Computed values

Ti3VN4 in Cmmm was studied in PBEsol, where its unit-cell volume equals 145.3 Å³ and its number of atoms in the cell equals 16.